DFT results

r2SCAN+D3(BJ) run on B1 SrTe finished: unit cell volume = 295.8 Å³, number of atoms in the cell = 8
r²SCAN run on Re₃TaTi₂ (space group Cmmm, #65) finished: unit cell volume = 184.8 Å³, number of atoms in the cell = 12
LDA run on CO₂ (space group C222₁, #20) finished: unit cell volume (Z = 8) = 183.0 Å³, volume per atom = 7.624 Å³
BEEF-vdW run on Al₄NiPtRh₂ (space group R3̄m, #166) finished: unit cell volume (hexagonal axes, 24 atoms) = 327.1 Å³
HSE06 run on AgBiNa₂S₄ (space group I4̄, #82) finished: unit cell volume = 448.6 Å³, number of atoms in the cell = 16, volume per atom = 28.04 Å³
r²SCAN run on ordered Sr₀.₅Ca₀.₅S₃ (space group P4̄, #81) finished: unit cell volume = 172.4 Å³, number of atoms in the cell = 8
MACE-MPA-0 (machine-learned potential) run on FeMn₂V₃ (space group P4/mmm, #123) finished: unit cell volume = 71.10 Å³, number of formula units Z = 1, volume per atom = 11.85 Å³
GGA-PBEsol run on InNaSeTe (space group I2₁2₁2₁, #24) finished: unit cell volume (Z = 4) = 531.3 Å³
HSE06 run on HfZrSc2Ga4Sb4 (space group I4mm) finished: unit cell volume = 523.0 Å³, number of formula units Z = 2
AM05 run on As₂CuNa₂Ni (space group P6̄m2, #187) finished: unit cell volume (Z = 1) = 119.8 Å³
r²SCAN run on K₂Na₃O₄Tl (space group Pmc2₁, #26) finished: unit cell volume = 663.6 Å³, number of atoms in the cell = 40
GGA-PBEsol run on AsSc (space group F4̄3m, #216) finished: unit cell volume (Z = 4) = 221.2 Å³
r2SCAN+rVV10 run on CaI₂Te₃Y₃ (space group R3m, #160) finished: unit cell volume (hexagonal axes) = 871.6 Å³, number of formula units Z = 3
SevenNet-l3i5 (machine-learned potential) run on BaSr3Cd4Bi4S2 (space group Amm2) finished: unit cell volume = 912.0 Å³, number of formula units Z = 2
r²SCAN run on C₂W₃ (space group Pm, #6) finished: unit cell volume = 928.0 Å³, number of formula units Z = 16, volume per atom = 11.60 Å³
GGA-PBEsol run on AgAu₅In (space group Cm, #8) finished: unit cell volume (14 atoms) = 244.4 Å³